Formula  Space group  Functional  Remark  Formation energy per atom [eV atom⁻¹]  expt.
SScSe  P1̄, no. 2  HSE06  -  -1.7  -
LaWB4  Pbam  r²SCAN  -  -0.5  -
C12H19BO3  P-1  r2SCAN+rVV10  -  -0.4  -
BrNZn₂  Pnma, no. 62  r²SCAN  -  -0.5  -
Ga₃Mg₆Pd  P2₁/m, no. 11  r²SCAN  -  -0.2  -
IrSrY₃  P2₁/m, no. 11  r²SCAN  -  -0.4  -
S₄TaY  P2/m, no. 10  LDA  doubtful: it includes the strain energy of another functional's geometry  -1.4  -
D022 TiAl3  I4/mmm  PBE  -  -0.4  formation enthalpy -146.4 kJ/mol (DO22, 298 K)